1. Ga3SiCN3 in No. 6: DFT (r2SCAN) hull distance 52 meV/atom, cohesive energy (E_coh) 4.99 eV per atom, D_calc 5.48 g/cc
2. Cs3Pr2SmSe6 in No. 12: r²SCAN+rVV10 (remark: 4f levels left out) hull distance 2 meV/atom, D_calc 5.27 g/cc
3. tetragonal thallium monosulfide in No. 140: r²SCAN+rVV10 hull distance 0.0 meV/atom, cohesive energy (E_coh) 3.04 eV per atom, D_calc 7.61 g/cc, energy of formation including the spin-orbit interaction -0.283 eV per atom; vs measured: density = 7.62 g/cm³ (tetragonal), formation enthalpy = -52.72 kJ/mol (298 K)
4. Rb3OsO5 in No. 63: DFT (r2SCAN) hull distance 0.0 meV/atom, cohesive energy (E_coh) 4.30 eV per atom, D_calc 5.12 g/cc, energy of formation including the spin-orbit interaction -1.575 eV per atom
5. Mg30CoSnO32 in No. 123: r²SCAN+U hull distance 71 meV/atom, D_calc 3.84 g/cc, energy of formation including the spin-orbit interaction -2.879 eV per atom
6. C16H13Cl2P in No. 2: r²SCAN+rVV10 hull distance 199 meV/atom, cohesive energy (E_coh) 5.02 eV per atom, D_calc 1.45 g/cc
7. BaSeS in Cccm: r²SCAN+rVV10 hull distance 91 meV/atom, cohesive energy (E_coh) 4.25 eV per atom, D_calc 4.50 g/cc
8. CsSrVSe4 in No. 11: r²SCAN+rVV10 hull distance 0.0 meV/atom, cohesive energy (E_coh) 4.08 eV per atom, D_calc 4.42 g/cc
9. CsBa2Co2F11 in I-4m2: r²SCAN+U hull distance 0.0 meV/atom, D_calc 4.45 g/cc
10. CaYbBr4 in No. 12: r²SCAN+rVV10 hull distance 1 meV/atom, cohesive energy (E_coh) 3.97 eV per atom, D_calc 4.64 g/cc, energy of formation including the spin-orbit interaction -2.216 eV per atom
11. V2O5 in C2/m: DFT (r2SCAN) hull distance 13 meV/atom, cohesive energy (E_coh) 5.83 eV per atom, D_calc 3.38 g/cc; vs measured: V2O5 (Pmmn): cohesive energy = 5.56 eV per atom; V2O5 (α, Pmmn): density = 3.4 g/cm³
12. CsAgIrF6 in No. 5: DFT (r2SCAN) hull distance 26 meV/atom, cohesive energy (E_coh) 3.71 eV per atom, D_calc 4.77 g/cc, energy of formation including the spin-orbit interaction -1.964 eV per atom
13. K2YPuO6 in No. 225: DFT (r2SCAN) hull distance 0.0 meV/atom, cohesive energy (E_coh) 5.35 eV per atom, D_calc 5.51 g/cc, energy of formation including the spin-orbit interaction -2.802 eV per atom
14. La3MoO7 in No. 63: r²SCAN+U hull distance 19 meV/atom, D_calc 6.26 g/cc
15. KNaTeCl6 in No. 149: r²SCAN+rVV10 hull distance 28 meV/atom, cohesive energy (E_coh) 2.82 eV per atom, D_calc 2.48 g/cc, energy of formation including the spin-orbit interaction -1.427 eV per atom
16. Cu7V6O19 in No. 2: r²SCAN+U hull distance 0.0 meV/atom, D_calc 5.11 g/cc
17. Mn3PdO8 in No. 166: r²SCAN+U+rVV10 hull distance 81 meV/atom, D_calc 5.15 g/cc
18. BaSnAs2 in No. 122: r²SCAN+rVV10 hull distance 51 meV/atom, cohesive energy (E_coh) 3.70 eV per atom, D_calc 5.42 g/cc, energy of formation including the spin-orbit interaction -0.744 eV per atom
19. C10H13ClN4O5S2 in No. 2: r²SCAN+rVV10 hull distance 270 meV/atom, cohesive energy (E_coh) 4.56 eV per atom, D_calc 1.75 g/cc
20. borane trimethylamine complex in No. 160: r²SCAN+rVV10 hull distance 211 meV/atom, cohesive energy (E_coh) 3.84 eV per atom, D_calc 0.94 g/cc
21. C23H15BrO in No. 4: r²SCAN+rVV10 hull distance 186 meV/atom, cohesive energy (E_coh) 5.43 eV per atom, D_calc 1.64 g/cc
22. Al2(HPO3)3·4H2O in No. 4: DFT (r2SCAN) hull distance 2 meV/atom, cohesive energy (E_coh) 4.50 eV per atom, D_calc 2.14 g/cc
23. Cs2CeI4Br2 in C2/m: r²SCAN+rVV10 hull distance 7 meV/atom, cohesive energy (E_coh) 3.35 eV per atom, D_calc 4.61 g/cc, energy of formation including the spin-orbit interaction -1.712 eV per atom
24. Na2CaHgF8 in No. 10: DFT (r2SCAN) hull distance 53 meV/atom, cohesive energy (E_coh) 3.44 eV per atom, D_calc 4.59 g/cc, energy of formation including the spin-orbit interaction -2.466 eV per atom
25. Cs2ZnNiF6 in No. 166: r²SCAN+U hull distance 11 meV/atom, D_calc 5.27 g/cc
26. NaBa4CuO4(CO3)2 in No. 121: DFT (r2SCAN) hull distance 0.0 meV/atom, cohesive energy (E_coh) 5.45 eV per atom, D_calc 5.20 g/cc
27. C18H8Ag3N3O3 in No. 15: r²SCAN+rVV10 hull distance 529 meV/atom, cohesive energy (E_coh) 5.22 eV per atom, D_calc 2.50 g/cc
28. Ba2GeS4 in Pnma: r²SCAN+rVV10 hull distance 15 meV/atom, cohesive energy (E_coh) 4.70 eV per atom, D_calc 4.20 g/cc; vs measured: density = 4.15 g/cm³ (orthorhombic)
29. calcium metaniobate in No. 162: DFT (r2SCAN) hull distance 47 meV/atom, cohesive energy (E_coh) 6.64 eV per atom, D_calc 4.48 g/cc; vs measured: CaNb2O6 (orthorhombic, Pbcn): density = 4.7 g/cm³ (single crystal, directly measured, not X-ray, direct density measurement)
30. Dy2OSeF2 in No. 176: DFT (r2SCAN) (remark: 4f levels left out) hull distance 0.0 meV/atom, D_calc 8.02 g/cc
31. Sm2ReO5 in No. 85: DFT (r2SCAN) (remark: 4f levels left out) hull distance 0.0 meV/atom, D_calc 8.77 g/cc, energy of formation including the spin-orbit interaction -3.034 eV per atom
32. CuBSe2 in No. 33: DFT (r2SCAN) hull distance 44 meV/atom, cohesive energy (E_coh) 3.97 eV per atom, D_calc 5.69 g/cc